With r2SCAN meta-GGA, we obtain for Ca2InIrO6 (P21/c) an elastic stiffness constant C46 of 1.6 GPa.
With r2SCAN + spin-orbit coupling, we obtain for Cs3TlTh2Te6 (C2/m) a valence-band spin splitting of 0.00 meV, a coefficient α of the SOC-induced valence-band spin splitting of 0.00 eV Å, a SOC-induced conduction-band spin splitting of 0.00 meV and a k-linear conduction-band spin-splitting coefficient of 0.00 eV Å.
With HSE06 hybrid DFT, we obtain for tondiite Cu3Mg(OH)6Cl2 a calculated band gap of 3.96 eV.
With r2SCAN meta-GGA, we obtain for Th3NH5 (C2/c) a density of states at the Fermi level with spin-orbit coupling of 0.28 per eV per atom.
Calculations on Mo4VCo5 (P4/mmm) with MACE-MPA-0 (machine-learned potential) yield a bulk modulus of 231 GPa.
With r2SCAN+rVV10, we obtain for Zn4MnTe4Se (I-4) (at 300 kelvin) a 100 × F_cubic/F_harmonic at classical thermal displacements of 22, a % of heat-carrying phonon scattering from 4ph processes of 14 and a percentage contribution of tunneling to thermal conductivity of 1.
Calculations on YPt10Bi (Pmmm) with r2SCAN meta-GGA yield a Fermi-level DOS projected onto Y 4d orbitals (per eV per Y atom) of 0.25, a Fermi-level DOS projected onto Pt 5d orbitals (per eV per Pt atom) of 0.62, a Fermi-level DOS projected onto Bi 6s orbitals (per eV per Bi atom) of 0.010 and a Fermi-level DOS projected onto Bi 6p orbitals (per eV per Bi atom) of 0.50.
With r2SCAN with HSE06 band edges, we obtain for the TaN/InP(001) contact (remark: this method failed a lab check: a barrier's change between two contacts on one III–V crystal; this method failed a lab check: a barrier's change between two nitrides or other such compounds on Si or Ge) a ΦBn of 0.301 eV and a ΦBp of 1.03 eV.
Calculations on green phase BaDy2CuO5 with r2SCAN meta-GGA yield a centroid of the Ba-projected phonon DOS of 100 cm-1, a centroid of the Dy-projected phonon DOS of 147 cm-1, a centroid of the Cu-projected phonon DOS of 217 cm-1 and a centroid of the O-projected phonon DOS of 380 cm-1.
Calculations on the cubic CoSi(111)/trigonal SrZn2P2(0001) contact with r2SCAN+rVV10 with HSE06 band edges (remark: this method failed a lab check: a barrier's change between two metals on one substrate) yield a ΦBn of 0.725 eV and a ΦBp of 0.720 eV.
Calculations on FePd6Au (P4/mmm) with r2SCAN meta-GGA yield an interband contribution to ε2 at 3 eV of 11 and an interband contribution to ε2 at 5 eV of 5.0.
Calculations on BiSF (P3m1) with HSE06+D3 (remark: doubtful: it relaxed to a cell whose proportions differ from the given one's by over 8%) yield a calculated band gap of 2.27 eV.
Calculations on GdCoO3 (Pnma) with HSE06 hybrid DFT yield a calculated band gap of 3.02 eV.
Calculations on MgAl10O16 (R3m) (under uniaxial strain of -1.6% in the [1-100] direction) with DFT (PBEsol) yield an E_strain of 2.439 meV/atom and a uniaxial stress σ (positive in tension) of -4.940 GPa.
Calculations on Na2SnSiS4 (Pmn21) with r2SCAN+rVV10 yield an EFG tensor eigenvalue Vzz for Na of -0.64 ×10²¹ V/m², a Na quadrupolar asymmetry parameter ηQ of 0.59, a magnitude of CQ(Na) of 1.60 MHz, a Na NQR frequency ν_NQR (highest line) of 0.844 MHz, an EFG tensor eigenvalue Vzz for Sn of -21.9 ×10²¹ V/m² and a Sn quadrupolar asymmetry parameter ηQ of 0.41.
Calculations on Ca3BiTe (Cmce) with r2SCAN+rVV10 yield a centroid of the Ca-projected phonon DOS of 151 cm-1, a centroid of the Bi-projected phonon DOS of 67 cm-1 and a centroid of the Te-projected phonon DOS of 92 cm-1.
With r2SCAN+rVV10, we obtain for TaP2NCl12 (C2/c) a cohesive energy with SOC of 3.37 eV per atom.
Calculations on La4SnSeS2 (P2/m) with r2SCAN+rVV10 yield a calculated band gap of 0.00 eV.
Calculations on the Au_Si defect in amorphous N57.14Si42.86 (site-averaged) with HSE06 hybrid DFT (remark: this method missed its lab check in oxides; a learned potential made the glass) yield a vertical (Franck–Condon) -2 → -3 transition level above the VBM of 3.76 eV, a vertical trap depth below the conduction band edge for q = -2 → -3 of 0.46 eV, a vertical (Franck–Condon) -3 → -2 transition level above the VBM of 1.80 eV and a vertical trap depth below the conduction band edge for q = -3 → -2 of 2.50 eV.
With r2SCAN meta-GGA, we obtain for Ti2W3As4 (Cm) a Fermi-level DOS projected onto Ti 3d orbitals (per eV per Ti atom) of 0.52, a Fermi-level DOS projected onto W 5d orbitals (per eV per W atom) of 0.41, a Fermi-level DOS projected onto As 4s orbitals (per eV per As atom) of 0.008 and a Fermi-level DOS projected onto As 4p orbitals (per eV per As atom) of 0.095.
Calculations on cubic CdF2(111)/rhombohedral KLuS2(0001) with r2SCAN+rVV10 yield a work of separation (WoS) of 0.440 J m-2, a shortest film–substrate distance of 2.79 angstrom and an interface dipole of 2.47 eV.
Calculations on the (101) surface of La9AlSn2 (P4/mmm) (terminated by half a plane of La, with LaAl beneath and, on the other side, terminated by half a plane of La, with LaSn, 2 La and LaSn beneath) with r2SCAN meta-GGA yield a γ_avg of 0.90 J m-2 and a mean tensile surface stress τ (in-plane average) of 1.1 N/m.
With r2SCAN meta-GGA, we obtain for Mg2ScNbO6 (R3) (at 600 K) a phonon thermal conductivity of 4.3 W/m·K, a lattice contribution to thermal conductivity in the isotopically pure limit of 4.4 W/m·K, a κL at 100 nm grain size of 3.5 W/m·K, a lattice thermal diffusivity (D_lat) of 1.2 mm²/s, a ρc_v of 3.48 MJ/(m³ K) and a heat-capacity-weighted mean anharmonic linewidth relative to frequency (%) of 3.8.
Calculations on 4Ha-tantalum diselenide with r2SCAN+rVV10 yield a formation energy from the elements of -0.94 eV per atom.
With WC, we obtain for the V_Ga^0 defect in YRu2Ga2B (P4/mmm) (supercell size: 24 atoms) a mean density of states in a window of roughly ±0.4 eV centred on EF of 0.457 states/eV per atom.
With r2SCAN shifted to the HSE06 gap, we obtain for BaZnCm2O5 (I4/mcm) an ordinary refractive index at 589 nm of 2.17 and a RI at 589 nm (along c) of 2.14.
With r2SCAN+U+rVV10 shifted to the HSE06 gap, we obtain for VBr2 (vanadium(II) bromide) (R-3m) a refractive index extrapolated to infinite wavelength of 1.96, a high-frequency dielectric constant ε∞ of 3.86, a n at 589 nm of 2.01, a long-wavelength birefringence of 0.066, a birefringence at a wavelength of 589 nm of 0.076 and a νd of 31.
With MS0, we obtain for CsLiCdF6 (P312) a calculated band gap of 0.00 eV.
With r2SCAN meta-GGA, we obtain for Fe4RhAl5 (Pmmm) a bulk modulus of 145 GPa.
Calculations on Sc3Cu2Al4 (C2/m) with r2SCAN meta-GGA yield a real part of the dielectric function at 633 nm of -3.3 and an imaginary part of the dielectric constant at a wavelength of 633 nm of 12.
Calculations on DyHg2 (P6/mmm) with r2SCAN meta-GGA yield an interband contribution to ε2 at 3 eV of 13 and an interband contribution to ε2 at 5 eV of 7.9.
Calculations on Ta8Ru (I4/mmm) with r2SCAN meta-GGA yield a cell volume per atom of 17.4 Å³ per atom.